Simulation summary

Ga4O5F2 (C2/m, No. 12)
functional: r2SCAN+rVV10
total spin moment per formula unit: 0.00 μB

Ni9Co2 (Cmcm, No. 63)
functional: r2SCAN
total spin moment: 10.30 μB per formula unit

cubic antiperovskite InMn3N
functional: r2SCAN
magnetic moment: 3.52 μB per formula unit

Ge2AsSeCl3 (Pm, No. 6)
functional: r2SCAN
net magnetic moment: 0.00 μB per formula unit

Cu29O16 (R-3m, No. 166)
functional: r2SCAN
remark: the magnetic order is undecided
magnetic moment: 1.74 μB/formula unit

γ-MnS (P63mc)
functional: WC
remark: not the ground state; doubtful: differences from other cells or methods may come from unequal k-meshes, smearings or other settings
total magnetic moment: 4.82 μB per formula unit

MnV7O12 (R-3, No. 148)
functional: PBE+U
remark: another spin order may be lower
magnetic moment per formula unit: 18.0 μB

ZnPdLu2 (Fm-3m, No. 225)
functional: r2SCAN
total magnetic moment per formula unit: 0.00 μB

V2AlB2O8 (P21/c, No. 14)
functional: HSE06
remark: the magnetic order is undecided
total spin moment: 3.00 μB per formula unit

InTi2Li (I4/mmm, No. 139)
functional: r2SCAN
remark: the magnetic order is undecided
magnetic moment: 0.00 μB/formula unit

Rh3RuNa2B4 (C2, No. 5)
functional: r2SCAN
total magnetic moment per formula unit: 0.00 μB

Os2RbO6 (Fd-3m, No. 227)
functional: AM05
total magnetic moment per formula unit: 0.00 Bohr magnetons

Fe3Mn (C2/m, No. 12)
functional: LDA
magnetic moment: 0.00 μB/formula unit

CoC4N2H4Cl2 (Cmmm)
functional: r2SCAN+rVV10
total magnetic moment: 0.00 μB per formula unit

Cd4Pt (I4/m, No. 87)
functional: r2SCAN
magnetic moment per formula unit: 0.00 μB

CoO (Cmc21, No. 36)
functional: HSEsol
remark: doubtful: it relaxed to a cell whose proportions differ from the given one's by over 8%
total magnetic moment: 0.00 μB per formula unit

PdCo (R-3m, No. 166)
functional: PBEsol
total spin moment per formula unit: 2.15 μB

Ga5CoNp (P4/mmm, No. 123)
functional: PBEsol
net moment per formula unit: 0.00 μB

ScCo2 (Fd-3m)
functional: r2SCAN
total spin moment per formula unit: 2.10 μB

GaCeBr (P-3m1, No. 164)
functional: r2SCAN+rVV10
total magnetic moment per formula unit: 0.00 μB

ThAl2CaO6 (Pmn21, No. 31)
functional: r2SCAN
net magnetic moment: 0.00 μB/formula unit

Ir2AsPS2 (P21, No. 4)
functional: r2SCAN
total magnetic moment per formula unit: 0.00 Bohr magnetons

MgBi2Te4 (R-3m, No. 166)
functional: r2SCAN+rVV10
total magnetic moment per formula unit: 0.00 Bohr magnetons

PdNbGe (Pnma, No. 62)
functional: r2SCAN
total magnetic moment per formula unit: 0.00 Bohr magnetons

Mn4HfAs2 (P42/mnm, No. 136)
functional: PBEsol
remark: doubtful
net moment: 0.50 μB/formula unit

KTiTe2 (R3m)
functional: HSE06
remark: other calculations of this phase find no net moment
net magnetic moment: 1.0 μB per formula unit

V2TiMgN4 (Pmma, No. 51)
functional: r2SCAN
total magnetic moment: 0.00 μB/formula unit

ScC3N5 (P21/c, No. 14)
functional: r2SCAN+rVV10
net moment per formula unit: 0.00 μB

Ga8SbAs7 (F-43m, No. 216)
functional: r2SCAN
magnetic moment per formula unit: 0.00 μB

VSrO3 (P63/mmc, No. 194)
functional: r2SCAN
net moment: 1.0 μB/formula unit

Ta9Co2S6 (P-62m, No. 189)
functional: r2SCAN
magnetic moment per formula unit: 0.00 μB

FeCrNa6Si2C2O14 (Pm, No. 6)
functional: PBEsol
remark: not the ground state
total magnetic moment: 8.00 μB per formula unit